DFT results

With DFT-HSE06, we obtain for the (10-11) surface of Co (P6/mmm) (9.8 Å film) a maximum site-projected spin moment of 2.131 μB.

Calculations on yttrium gallium germanide (Y3Ga2Ge2) (C2/m, no. 12) with DFT-r2SCAN (remark: metallic, and in good metals electrons carry most of the heat) yield a B/G of 1.60, a longitudinal wave speed cL of 4.99 km/s, a S-wave velocity VS of 2.91 km/s, an average elastic wave velocity vm of 3.23 km/s, a T_Debye of 342 K and a minimal lattice thermal conductivity (k_min) of 0.76 W/m-K.

With r2SCAN+D3(BJ), we obtain for niobium tin telluride (NbSnTe4) (C2/m, no. 12) a DOS within ~0.2 eV of EF of 0.401 states/eV per atom.

With r2SCAN+rVV10, we obtain for the Na-Co-In compound NaCo2In9 (P6/mmm, no. 191) a contribution of {0001} to the surface area of the equilibrium crystal shape (ECS) of 0.2 %.

Calculations on FeWO4Cl (Pmmn, no. 59) (spins 90° spiral) with LDA+U yield a maximum site-projected spin moment of 3.830 μB and an energy referenced to the calculation started from parallel spins of -6.645 meV per Fe atom.

With DFT-HSE06, we obtain for Rb2Mg3H8 (R-3m) a calculated lowest direct bandgap of 4.54 eV.

With DFT-r2SCAN, we obtain for the Fr-In compound Fr2In3 (I4/mmm, no. 139) an In–In nearest-neighbor distance of 2.88 angstrom, a Fr–Fr nearest-neighbor distance of 3.88 angstrom and a shortest Fr–In distance of 4.02 angstrom.

With DFT-HSE06, we obtain for Ba5TiN4F2 (Amm2, no. 38) a calculated electronic band gap of 1.6 eV.

Calculations on manganese iron silicide (MnFeSi) (P3m1, no. 156) with DFT-r2SCAN yield a mean atomic volume of 11 Å3/atom.

With DFT-HSE06, we obtain for Ti3VC2Ge2 (P3m1, no. 156) a softest optical mode frequency at q = 0 (negative if unstable) of 102.2 cm⁻¹.

With DD-RSH-CAM with spin-orbit coupling, we obtain for Y2OS2 (P2_1/c, no. 14) a calculated electronic band gap of 4.0 eV.

Calculations on calcium zirconium selenide (P2/m, no. 10) with DFT-r2SCAN yield a volumetric mass density of 4.32 g/cm³, an energy above the convex hull of competing phases of 26 meV atom⁻¹ and an E_coh of 4.92 eV atom⁻¹.

With DFT-r2SCAN, we obtain for the 57Fe Mössbauer spectrum of CdCoFeF6 (P42nm) an iron isomer shift referenced to α-Fe foil of 1.27 mm/s, a Mössbauer quadrupole splitting of iron of 2.98 mm/s, a Fe-site Vzz of 17.7 ×10²¹ V/m², a Fe-site field-gradient asymmetry parameter of 0.27 and an atomic-sphere spin moment ms(Fe) of 3.44 μB.

Calculations on the Sc-Ni-In compound ScNi4In (F-43m, no. 216) with DFT-r2SCAN yield a G of 70 GPa and an E-modulus of 184 GPa.

Calculations on manganese monoboride (Cmcm, no. 63) with DFT-r2SCAN yield an average vibrational frequency of the manganese atoms of 271 cm⁻¹ and an average vibrational frequency of the boron atoms of 587 cm⁻¹.

With r2SCAN+D3(BJ), we obtain for C6H6AlIO2 (P-1) a mean atomic volume of 12 Å3/atom.